First-principles data

[r²SCAN] BaAg₂ZnIn (Imm2, No. 44): 5s orbital population per In atom (occupied states) = 1.6, EF-referenced center of mass of the occupied In 5s partial DOS = -5.28 eV, 5p orbital population per In atom (occupied states) = 2.9, EF-referenced center of mass of the occupied In 5p partial DOS = -2.15 eV
[r²SCAN] NiSiSe (Pca2₁, No. 29): 3d orbital population per Ni atom (occupied states) = 8.8, centroid of the occupied Ni 3d PDOS (E_VBM = 0) = -2.33 eV, 3p orbital population per Si atom (occupied states) = 2.6, centroid of the occupied Si 3p PDOS (E_VBM = 0) = -3.56 eV, 4p orbital population per Se atom (occupied states) = 4.4, centroid of the occupied Se 4p PDOS (E_VBM = 0) = -3.79 eV
[r²SCAN] YRh₄GaSn₂ (R3̄m, No. 166): 4d orbital population per Y atom (occupied states) = 2.0, EF-referenced center of mass of the occupied Y 4d partial DOS = -2.89 eV, 4d orbital population per Rh atom (occupied states) = 8.5, EF-referenced center of mass of the occupied Rh 4d partial DOS = -2.62 eV, 4s orbital population per Ga atom (occupied states) = 1.1, EF-referenced center of mass of the occupied Ga 4s partial DOS = -7.59 eV
[r²SCAN] Fr3AmSb2O6 (P-3m1): 5p orbital population per Sb atom (occupied states) = 1.8, centroid of the occupied Sb 5p PDOS (E_VBM = 0) = -4.29 eV, 2p orbital population per O atom (occupied states) = 5.0, centroid of the occupied O 2p PDOS (E_VBM = 0) = -3.36 eV
[r2SCAN+U] ZnNiVO₄ (C222₁, No. 20): 2p orbital population per O atom (occupied states) = 5.1, centroid of the occupied O 2p PDOS (E_VBM = 0) = -3.90 eV
[r²SCAN] TiMnRh₆ (P4/mmm, No. 123): 3d orbital population per Ti atom (occupied states) = 2.7, EF-referenced center of mass of the occupied Ti 3d partial DOS = -2.44 eV, 3d orbital population per Mn atom (occupied states) = 5.5, EF-referenced center of mass of the occupied Mn 3d partial DOS = -2.84 eV, 4d orbital population per Rh atom (occupied states) = 8.3, EF-referenced center of mass of the occupied Rh 4d partial DOS = -2.82 eV
[r²SCAN] Cr₂Mn₃Ga (P4/mmm, No. 123): 4p orbital population per Ga atom (occupied states) = 2.8, EF-referenced center of mass of the occupied Ga 4p partial DOS = -3.83 eV
[r²SCAN] Gd₃NiGa₅ (P6̄2m, No. 189): 4s orbital population per Ga atom (occupied states) = 1.0, EF-referenced center of mass of the occupied Ga 4s partial DOS = -6.65 eV, 4p orbital population per Ga atom (occupied states) = 2.2, EF-referenced center of mass of the occupied Ga 4p partial DOS = -2.76 eV
[r²SCAN] Na₂BaMg(PO₄)₂ (P3̄, No. 147): 5p orbital population per Ba atom (occupied states) = 5.9, centroid of the occupied Ba 5p PDOS (E_VBM = 0) = -10.07 eV, 3p orbital population per P atom (occupied states) = 1.1, centroid of the occupied P 3p PDOS (E_VBM = 0) = -4.77 eV, 2p orbital population per O atom (occupied states) = 5.2, centroid of the occupied O 2p PDOS (E_VBM = 0) = -2.46 eV
[r²SCAN] Sc₃Ni₈Zn (R3m, No. 160): 3d orbital population per Sc atom (occupied states) = 2.0, EF-referenced center of mass of the occupied Sc 3d partial DOS = -2.44 eV, 3d orbital population per Ni atom (occupied states) = 8.9, EF-referenced center of mass of the occupied Ni 3d partial DOS = -2.07 eV, 3d orbital population per Zn atom (occupied states) = 10, EF-referenced center of mass of the occupied Zn 3d partial DOS = -7.40 eV
[r²SCAN] Pb4CdF10 (R-3m): 6s orbital population per Pb atom (occupied states) = 1.9, centroid of the occupied Pb 6s PDOS (E_VBM = 0) = -4.28 eV, 6p orbital population per Pb atom (occupied states) = 0.7, centroid of the occupied Pb 6p PDOS (E_VBM = 0) = -3.32 eV, 4d orbital population per Cd atom (occupied states) = 10, centroid of the occupied Cd 4d PDOS (E_VBM = 0) = -5.84 eV
[r2SCAN+rVV10] C₅H₄ClNO₂ (P2₁/c, No. 14): 2p orbital population per C atom (occupied states) = 2.4, centroid of the occupied C 2p PDOS (E_VBM = 0) = -5.80 eV, 1s orbital population per H atom (occupied states) = 0.5, centroid of the occupied H 1s PDOS (E_VBM = 0) = -7.20 eV, 2p orbital population per O atom (occupied states) = 4.7, centroid of the occupied O 2p PDOS (E_VBM = 0) = -4.52 eV